Calculated properties

W<sub>5</sub>Be<sub>2</sub>Si (space group I4/mcm)
functional: r²SCAN
energy of formation: -0.19 eV per atom

Ba2LaAu (space group P4mm)
functional: r²SCAN
field gradient's asymmetry (La): 0.00

NiAgCu<sub>6</sub> (space group Pmm2), biaxially strained by +2% in the (010) plane
functional: r²SCAN
density of states within about 0.2 eV of the Fermi level: 0.374 states/eV per atom
energy relative to the unstrained cell: 8.395 meV/atom
mean in-plane stress, positive in tension: 5.218 GPa

Cu(OH)F(100) slab (space group P2<sub>1</sub>/c), outermost layer H, subsurface F
functional: r2SCAN+rVV10
computed gap at face: 1.49 eV

ZrTa<sub>3</sub>Fe<sub>7</sub>Co (space group P3m1), double counting: fixed, bands: pbesol, kelvin: 600
functional: PBEsol+DMFT at 600 K with a fixed double counting, paramagnetic
paramagnet's gap by DMFT: 0.0 eV
mass enhancement by DMFT: 1.85
electronic heat capacity coefficient γ by DMFT, per formula unit: 76.2 mJ/(mol K²)
paramagnet's largest lasting local moment along one axis by DMFT: 0.82 μB
largest instantaneous local moment along one axis by DMFT: 2.00 μB

AuGe (space group P6<sub>3</sub>/mmc)
functional: r²SCAN
plasma frequency: 7.51 eV
rms Fermi velocity: 11.4 ×10⁵ m/s
resistivity times mean free path: 10.1 ×10⁻¹⁶ Ω m²
lowest plasma frequency: 7.11 eV
highest plasma frequency: 7.70 eV
resistivity times mean free path along best axis: 9.59 ×10⁻¹⁶ Ω m²

Rh<sub>5</sub>CuIn<sub>4</sub> (space group P4/mmm)
functional: r²SCAN
plasma frequency: 3.75 eV
rms Fermi velocity: 4.55 ×10⁵ m/s
resistivity times mean free path: 18.7 ×10⁻¹⁶ Ω m²
lowest plasma frequency: 2.81 eV
highest plasma frequency: 4.14 eV
resistivity times mean free path along best axis: 15.3 ×10⁻¹⁶ Ω m²

Sc<sub>5</sub>Mg<sub>4</sub>Ga (space group P4/mmm)
functional: r²SCAN
states at the Fermi level: 0.80 per eV per atom

Tl<sub>2</sub>TaF<sub>7</sub> (space group C2/c)
functional: r²SCAN
mean Bader charge (Tl): 0.92 e
mean Bader charge (Ta): 3.28 e
mean Bader charge (F): -0.73 e

TaVO<sub>5</sub>(101) slab (space group Pnma), outermost layer half a layer of O, subsurface Ta
functional: r²SCAN
filled surface states above valence top: 0.52 eV
tensile surface stress averaged over directions: -0.6 N/m

BAs, V migration by the interstitial mechanism, zinc-blende, charge +1, unpaired electrons: 2
functional: RPA+ on HSE06's orbitals
remark: this method missed its lab check
migration barrier (in all three dimensions): 2.59 eV

Ca<sub>2</sub>SnON<sub>2</sub> (space group P-3m1), substitutional Al on the Sn site
functional: r2SCAN+rVV10, against HSE06's band edges
defect's donor level, below the conduction-band bottom: 2.61 eV
Al's acceptor level above the valence-band top: 0.74 eV
defect's deepest level, from the nearer band edge: 0.74 eV